[DFT-HSE06] MgCdBe₂Te₄ (Pc, #7), carriers: holes: hole mass in HSE06, in the lightest direction = 0.39 mₑ, hole mass in HSE06, in the heaviest direction = 1.00 mₑ, assured density-of-states mass of the holes in HSE06 = 0.52 mₑ, complexity factor of the holes in HSE06 = 0.9, assured complexity factor of the holes in HSE06 = 0.9, least vertical distance from the holes' band to the next, near its edge, in HSE06 = 0.05 eV